DFT results

[r²SCAN] Cl2Pb2SiSr (space group C2/m) (remark: doubtful): unit cell volume = 385.5 Å³, number of atoms in the cell = 12, volume per atom = 32.12 Å³
[LDA] O3SiZn (space group C2/m): unit cell volume = 184.0 Å³, number of formula units Z = 4, volume per atom = 9.199 Å³
[r²SCAN] Nb3Se4 (space group P63/m): unit cell volume = 308.3 Å³, number of formula units Z = 2, volume per atom = 22.02 Å³
[rev-vdW-DF2] Nb2S4Te2W (space group P3m1): unit cell volume = 195.3 Å³, number of formula units Z = 1
[MS1] Cd3MgSSeTe2 (space group Pm): unit cell volume = 244.1 Å³, number of formula units Z = 1
[r2SCAN+U] CuMnO6Sb (space group P4_2nm): unit cell volume (18 atoms) = 183.4 Å³
[PET-OMat-S (machine-learned potential)] HgSSeZn (space group R3m): unit cell volume (hexagonal axes) = 302.6 Å³, number of formula units Z = 3
[r²SCAN] RbRuF6 (space group R-3): unit cell volume (hexagonal axes, Z = 3) = 376.3 Å³
[r²SCAN] RbAlGeBr6 (space group P312): unit cell volume (Z = 1) = 317.0 Å³, volume per atom = 35.23 Å³
[GGA-PBEsol] CN2Ru2Ti (space group I4/mmm): unit cell volume (12 atoms) = 115.2 Å³
[r²SCAN] Al4As3P (space group I-42m): unit cell volume = 355.8 Å³, number of formula units Z = 2
[MACE-MPA-0 (machine-learned potential)] CdHg3Mg2O6 (space group C2/m): unit cell volume = 360.6 Å³, number of formula units Z = 2, volume per atom = 15.02 Å³
[r²SCAN] TaNbRu5Co (space group Immm): unit cell volume (16 atoms) = 225.6 Å³, volume per atom = 14.10 Å³
[r2SCAN+rVV10] Na2MgThTe4 (space group P2/m): unit cell volume (8 atoms) = 249.3 Å³, volume per atom = 31.16 Å³
[optB88-vdW] Cu2ZnSnSe4 (space group I-42m): unit cell volume (Z = 2) = 382.2 Å³
[SevenNet-0+D3(BJ) (machine-learned potential)] LaYO3 (space group P63/mmc): unit cell volume (10 atoms) = 167.5 Å³
[rSCAN] As4GeS8 (space group F-43m): unit cell volume (Z = 4) = 1180 Å³, volume per atom = 22.69 Å³
[r²SCAN] AuGdNi4 (space group F-43m): unit cell volume (Z = 4) = 336.0 Å³, volume per atom = 14.00 Å³
[GGA-PBEsol] Ni3C (space group R-3c): unit cell volume (hexagonal axes, Z = 6) = 227.5 Å³
[r²SCAN] dolomite-type CdMgC2O6 (space group R-3): unit cell volume (hexagonal axes) = 308.9 Å³, number of formula units Z = 3
[MS2] Fe4HfSi3 (space group P4/mmm): unit cell volume (8 atoms) = 90.38 Å³
[r2SCAN+SOC] SiTh2 (space group I4/mcm): unit cell volume (12 atoms) = 326.5 Å³
[r2SCAN-L] Ga2HfZr2 (space group P4/mbm): unit cell volume = 196.0 Å³, number of atoms in the cell = 10
[r2SCANh] B2C2Mg (space group P-3m1): unit cell volume = 45.15 Å³, number of atoms in the cell = 5